Calculated properties

formula & space group & case & theory & remark & result & observed \\
\hline
monoclinic AgHgVO₄ & C2 & - & r²SCAN & - & mh* (∥ c) 1.1 mₑ; effective hole mass parallel to b 2.6 mₑ; hole effective mass perpendicular to the bc plane 39 mₑ & - \\
hexagonal YTeF & P6₃mc & - & PBEsol+D3(BJ) & - & B0 67 GPa & - \\
rhombohedral Mg₂P₂Se₆ & R-3 & arsenic on the selenium site, in the growth regime where the defect forms most readily & r2SCAN+rVV10 with HSE06 band edges & - & midgap formation energy 1.24 eV & - \\
orthorhombic Sr₂CuZn₃ & Fmmm & - & r²SCAN & - & ε″ (interband, 3 eV) 4.2; ε″ (interband, 5 eV) 2.7 & - \\
(11-20) rhombohedral Zr₈O₃N₉ surface & R-3 & - & r²SCAN & - & specific surface energy 1.44 J m⁻² & - \\
hexagonal SmPtAs & P6₃/mmc & - & r²SCAN & - & energy of the highest-frequency phonon mode 30 meV & - \\
rhombohedral BaRhZn₂ & R-3m & - & r²SCAN & - & unscreened free-carrier plasma energy ħω_p 4.17 eV; lowest principal unscreened plasma frequency 2.10 eV; ħω of the lowest plasmon 9.62 eV; LSPR quality factor −ε′/ε″ (λ = 633 nm) 0.42; αs (opaque sample) 41 %; fraction of daylight transmitted by a 10-nm-thick film 33 % & - \\
CaTa2Si4O14 & Pmc21 & - & r²SCAN & - & atomic volume 14.1 Å3/atom & - \\
trigonal K₃AcU₂O₉ & P-3m1 & - & r²SCAN & - & n(U 6d) per atom summed over filled states 1.7; centre of gravity of the occupied U 6d states with respect to the top of the valence band -3.06 eV; n(U 5f) per atom summed over filled states 2.5; centre of gravity of the occupied U 5f states with respect to the top of the valence band -1.89 eV; n(O 2p) per atom summed over filled states 4.6; centre of gravity of the occupied O 2p states with respect to the top of the valence band -1.91 eV & - \\
triclinic C₁₀H₂₂O₄SeSn₂ & P-1 & - & HSE06 & - & theoretical lowest direct bandgap 4.99 eV; theoretical band gap including spin-orbit coupling 4.99 eV; theoretical lowest direct bandgap including spin-orbit interaction 4.99 eV & - \\
L12 ScAl₃ & - & - & r²SCAN & - & shear modulus μ 80 GPa; Young's modulus (Y) 186 GPa & shear modulus = 68 GPa (L1_2, 298 K), Young's modulus = 166 GPa (L1_2, 298 K) \\
PdSe2O5 & C2/c & - & GW (G0W0 from r2SCAN) & - & theoretical energy band gap 2.97 eV & - \\
Sc6PdSb2 & P-62m & - & r²SCAN & - & reflectance at a wavelength of 450 nm 36 %; reflectance at a wavelength of 550 nm 39 %; reflectance at a wavelength of 633 nm 42 %; reflectance at a wavelength of 650 nm 43 % & - \\
monoclinic Mo₆C₅ & C2/m & - & HISS+SOC & - & atomic volume 11.1 Å3/atom & - \\
hexagonal Ni₃Sn & - & +1.6% (0001) biaxial strain, out-of-plane dimension fixed & PBEsol & - & N(E) within ~0.2 eV of EF 0.635 states/eV per atom; E_strain 8.230 meV per atom; mean in-plane normal stress in the tension-positive convention 6.293 GPa & - \\
cubic BaFeO3 & Pm-3m & - & PBEsol+DMFT & - & largest paramagnetic-state d-shell local moment at long times 3.811 μB; highest instantaneous on-site magnetic moment of the d electrons 3.967 μB & - \\
monoclinic WCo₄IrB₂ & P2₁/m & - & r²SCAN & - & D_calc 12.82 g/cm3; cohesive energy per atom 5.91 eV atom⁻¹; DOS at EF 0.747 per eV per atom & - \\
monoclinic Ba₂Ni₂As₂N & C2/m & - & r²SCAN & - & single-crystal elastic constant C44 26.9 GPa; single-crystal elastic constant C55 29.6 GPa; single-crystal elastic constant C66 33.2 GPa; single-crystal elastic constant C15 -3.0 GPa; single-crystal elastic constant C25 9.7 GPa; single-crystal elastic constant C35 -5.2 GPa & - \\
monoclinic BiBO₃ & P2₁/c & - & r2SCAN+rVV10 & - & E_f -2.03 eV atom⁻¹ & - \\
orthorhombic GePtS₂Se₂ & Imm2 & - & PET-OMat-S (machine-learned potential) & - & lowest optical-branch frequency at the BZ center (negative for an imaginary mode) 78.33 1/cm; average κL at room temperature 9.290 W/m·K; κl,avg (300 K, no isotope scattering) 9.488 W/m·K & - \\
tetragonal Ca₂GeSiN₄ & I-4 & phosphorus on the silicon site & r2SCAN with HSE06 band edges & - & double acceptor level (-1/-2) above Ev 4.60 eV; double acceptor level (-1/-2) below Ec 0.41 eV; triple acceptor level (-2/-3) above Ev 4.88 eV & - \\
ZnTe & - & Mn migration by the interstitial mechanism, zinc-blende, charge +1, unpaired electrons: 4 & HSE06 & this method missed its lab check & E_mig for diffusion in three dimensions 0.47 eV & - \\
hexagonal YSeF & P6₃/mmc & - & r2SCAN shifted to the HSE06 gap & - & RI at 589 nm (polarization ⊥ c) 2.29; index of refraction along c at a wavelength of 589 nm 2.42 & - \\
monoclinic Ge₅Si & P2₁ & neutral germanium vacancy (site 4 of 5), periodic cell with 24 atoms & r²SCAN & - & theoretical HOMO-LUMO gap 0.000 eV & - \\
Sc3GeSe2 & Immm & +1.5% uniaxial strain along [100] & HSE06 & - & lowest optical-branch frequency at the BZ center (negative for an imaginary mode) 108.5 1/cm & - \\
CaPdAl2 & Cmcm & - & r²SCAN & - & zz component of the Ca electric-field-gradient tensor in its principal axis system -2.77 ×10²¹ V/m²; EFG asymmetry parameter η at the Ca site 0.98; magnitude of the Ca quadrupole coupling constant 2.73 MHz; highest zero-field quadrupole resonance frequency of the Ca nuclei 0.525 MHz; zz component of the Pd electric-field-gradient tensor in its principal axis system 7.90 ×10²¹ V/m²; EFG asymmetry parameter η at the Pd site 0.36 & - \\
orthorhombic SrZnOTe & Cmc2₁ & - & r2SCAN shifted to the HSE06 gap & - & na(589 nm) 2.56; index of refraction along b at a wavelength of 589 nm 2.36; index of refraction along c at a wavelength of 589 nm 2.36 & - \\
trigonal Fe₃Co₃Ni₄ & P3m1 & - & r²SCAN & doubtful: it includes the strain energy of another functional's geometry & E_f 0.03 eV atom⁻¹ & - \\
Zr2CoGa2 & C2/m & - & r²SCAN & - & mean atoms-in-molecules (AIM) basin volume for Zr 15.4 Å³; mean atoms-in-molecules (AIM) basin volume for Co 16.7 Å³; mean atoms-in-molecules (AIM) basin volume for Ga 19.5 Å³ & - \\
orthorhombic CoAsS & Pmn2₁ & T = 300 K & r²SCAN & - & a-axis lattice thermal conductivity 44 W/m·K; lattice thermal conductivity along the b axis 35 W/m·K; κL along c 40 W/m·K & - \\
monoclinic Ga₄BAs₃Sb₂ & Cm & - & r2SCAN+D3(BJ)+SOC & doubtful: it includes the strain energy of another functional's geometry & E_f -0.20 eV atom⁻¹ & - \\
monoclinic Sr₄Nb₅O₁₅ & C2/m & - & r²SCAN & - & single-crystal elastic constant C46 21.3 GPa & - \\